First-principles data

r2SCAN predicts that TiTa2NbC4 (P2/m) has a shortest Ta–C bond length of 2.21 Å, a shortest Ti–C bond length of 2.21 Å and a shortest Nb–C bond length of 2.23 Å.
HSE06 with spin–orbit coupling predicts that Sr4Bi2O (strontium bismuth oxide) (#107) has an intrinsic Seebeck coefficient at 600 K with DOS scattering of -244 uV/K and an intrinsic Seebeck coefficient at 900 K with DOS scattering of -182 uV/K.